InSbS (space group C2/m, #12) (evaluated at temperature T = 600 K) was studied in r2SCAN+rVV10, where its 50% quantile of the κ_L-weighted phonon frequency distribution equals 34 1/cm and its 90% quantile of the κ_L-weighted phonon frequency distribution equals 81 1/cm. Within r2SCAN, Zr2NiS4 (space group Cm, #8) (evaluated at temperature T = 300 K) is found to have a 50% quantile of the κ_L-weighted phonon frequency distribution of 52 1/cm and a 90% quantile of the κ_L-weighted phonon frequency distribution of 108 1/cm. GaAsSeS3 (space group P1) (at 300 K) was studied in r2SCAN+rVV10, where its 50% quantile of the κ_L-weighted phonon frequency distribution equals 42 1/cm and its 90% quantile of the κ_L-weighted phonon frequency distribution equals 96 1/cm. Within r2SCAN, Ga2MgGeO6 (space group C2/c, #15) (evaluated at temperature T = 300 K) is found to have a 50% quantile of the κ_L-weighted phonon frequency distribution of 53 1/cm and a 90% quantile of the κ_L-weighted phonon frequency distribution of 163 1/cm. neodymium zirconium oxide (Nd2Zr2O7) (space group Fd-3m, #227) (evaluated at temperature T = 300 K) was studied in r2SCAN, where its 50% quantile of the κ_L-weighted phonon frequency distribution equals 52 1/cm and its 90% quantile of the κ_L-weighted phonon frequency distribution equals 258 1/cm. barium zinc oxide (BaZnO2) (space group Pnma, #62) (evaluated at temperature T = 300 K) was studied in r2SCAN, where its 50% quantile of the κ_L-weighted phonon frequency distribution equals 50 1/cm and its 90% quantile of the κ_L-weighted phonon frequency distribution equals 117 1/cm. Within r2SCAN, PON (space group I212121) (at 600 K) is found to have a 50% quantile of the κ_L-weighted phonon frequency distribution of 138 1/cm and a 90% quantile of the κ_L-weighted phonon frequency distribution of 351 1/cm. D8m pentamolybdenum trisilicide (evaluated at temperature T = 600 K) was studied in r2SCAN, where its 50% quantile of the κ_L-weighted phonon frequency distribution equals 86 1/cm and its 90% quantile of the κ_L-weighted phonon frequency distribution equals 217 1/cm. MnBi3Ag3Se8 (space group R-3m, #166) (evaluated at temperature T = 300 K) was studied in r2SCAN+rVV10, where its 50% quantile of the κ_L-weighted phonon frequency distribution equals 34 1/cm and its 90% quantile of the κ_L-weighted phonon frequency distribution equals 113 1/cm. Within r2SCAN, rhombohedral diindium trioxide (evaluated at temperature T = 300 K) is found to have a 50% quantile of the κ_L-weighted phonon frequency distribution of 58 1/cm and a 90% quantile of the κ_L-weighted phonon frequency distribution of 162 1/cm. Na3SbSe3 (space group P213, #198) (evaluated at temperature T = 300 K) was studied in r2SCAN+rVV10, where its 50% quantile of the κ_L-weighted phonon frequency distribution equals 28 1/cm and its 90% quantile of the κ_L-weighted phonon frequency distribution equals 52 1/cm. Within r2SCAN, scandium(III) selenite (Sc2(SeO3)3) (space group P63/m, #176) (evaluated at temperature T = 300 K) is found to have a 50% quantile of the κ_L-weighted phonon frequency distribution of 41 1/cm. VBi4Te7 (space group P-3m1, #164) (evaluated at temperature T = 300 K) was studied in r2SCAN+rVV10, where its 50% quantile of the κ_L-weighted phonon frequency distribution equals 27 1/cm and its 90% quantile of the κ_L-weighted phonon frequency distribution equals 80 1/cm. CuGa2AsSe2 (space group I-4m2) (at 300 K) was studied in r2SCAN, where its 50% quantile of the κ_L-weighted phonon frequency distribution equals 38 1/cm and its 90% quantile of the κ_L-weighted phonon frequency distribution equals 93 1/cm. Ir2S3 (space group Pbcn) (at 600 K) was studied in r2SCAN, where its 50% quantile of the κ_L-weighted phonon frequency distribution equals 82 1/cm and its 90% quantile of the κ_L-weighted phonon frequency distribution equals 131 1/cm. Within r2SCAN+rVV10, AgErTe2 (space group P-421m, #113) (evaluated at temperature T = 300 K) is found to have a 50% quantile of the κ_L-weighted phonon frequency distribution of 23 1/cm and a 90% quantile of the κ_L-weighted phonon frequency distribution of 71 1/cm. Y2BaGeN4 (space group Cmcm, #63) (evaluated at temperature T = 600 K) was studied in r2SCAN, where its 50% quantile of the κ_L-weighted phonon frequency distribution equals 66 1/cm and its 90% quantile of the κ_L-weighted phonon frequency distribution equals 253 1/cm. Within r2SCAN, terbium disulfide (TbS2) (space group P21/c, #14) (evaluated at temperature T = 300 K) is found to have a 50% quantile of the κ_L-weighted phonon frequency distribution of 51 1/cm and a 90% quantile of the κ_L-weighted phonon frequency distribution of 133 1/cm. Within r2SCAN, IrGaInO6 (space group P-31c, #163) (evaluated at temperature T = 300 K) is found to have a 50% quantile of the κ_L-weighted phonon frequency distribution of 64 1/cm and a 90% quantile of the κ_L-weighted phonon frequency distribution of 130 1/cm. Within r2SCAN, K2ZrF6 (space group C2/c) (at 300 K) is found to have a 50% quantile of the κ_L-weighted phonon frequency distribution of 55 1/cm and a 90% quantile of the κ_L-weighted phonon frequency distribution of 419 1/cm. Within r2SCAN, Ba4ZrO6 (space group R-3c) (at 600 K) is found to have a 50% quantile of the κ_L-weighted phonon frequency distribution of 46 1/cm and a 90% quantile of the κ_L-weighted phonon frequency distribution of 208 1/cm. beryllium polyphosphate (BeP2O6) (space group P21/c, #14) (evaluated at temperature T = 300 K) was studied in r2SCAN, where its 50% quantile of the κ_L-weighted phonon frequency distribution equals 86 1/cm and its 90% quantile of the κ_L-weighted phonon frequency distribution equals 400 1/cm. Within r2SCAN+rVV10, ordered AuSe0.5S0.5 (space group Cm, #8) (evaluated at temperature T = 300 K) is found to have a 50% quantile of the κ_L-weighted phonon frequency distribution of 42 1/cm and a 90% quantile of the κ_L-weighted phonon frequency distribution of 99 1/cm. Within r2SCAN+rVV10, In2Ba3P4 (space group C2/c, #15) (evaluated at temperature T = 600 K) is found to have a 50% quantile of the κ_L-weighted phonon frequency distribution of 30 1/cm and a 90% quantile of the κ_L-weighted phonon frequency distribution of 90 1/cm. ZnCdSi2As4 (space group I-4, #82) (evaluated at temperature T = 300 K) was studied in r2SCAN, where its 50% quantile of the κ_L-weighted phonon frequency distribution equals 37 1/cm and its 90% quantile of the κ_L-weighted phonon frequency distribution equals 103 1/cm. normal spinel Mg2TiO4 (space group Fd-3m) (at 600 K) was studied in r2SCAN, where its 50% quantile of the κ_L-weighted phonon frequency distribution equals 115 1/cm and its 90% quantile of the κ_L-weighted phonon frequency distribution equals 289 1/cm. Within r2SCAN+rVV10, InYTeSe (space group R3m, #160) (evaluated at temperature T = 300 K) is found to have a 50% quantile of the κ_L-weighted phonon frequency distribution of 29 1/cm and a 90% quantile of the κ_L-weighted phonon frequency distribution of 107 1/cm. NiSb2O4 (space group P42/mbc, #135) (evaluated at temperature T = 300 K) was studied in r2SCAN+U, where its 50% quantile of the κ_L-weighted phonon frequency distribution equals 46 1/cm and its 90% quantile of the κ_L-weighted phonon frequency distribution equals 231 1/cm. Be2(BO3)(OH)·H2O (space group P1) (at 300 K) was studied in r2SCAN+rVV10, where its 50% quantile of the κ_L-weighted phonon frequency distribution equals 120 1/cm and its 90% quantile of the κ_L-weighted phonon frequency distribution equals 488 1/cm. Within r2SCAN+U, silver chromium dioxide (AgCrO2) (space group P2/c, #13) (evaluated at temperature T = 300 K) is found to have a 50% quantile of the κ_L-weighted phonon frequency distribution of 120 1/cm and a 90% quantile of the κ_L-weighted phonon frequency distribution of 285 1/cm. Within r2SCAN, zinc-blende beryllium monoxide (evaluated at temperature T = 600 K) is found to have a 50% quantile of the κ_L-weighted phonon frequency distribution of 408 1/cm and a 90% quantile of the κ_L-weighted phonon frequency distribution of 584 1/cm. barium yttrium oxide (BaY2O4) (space group Pnma, #62) (evaluated at temperature T = 300 K) was studied in r2SCAN, where its 50% quantile of the κ_L-weighted phonon frequency distribution equals 61 1/cm and its 90% quantile of the κ_L-weighted phonon frequency distribution equals 167 1/cm.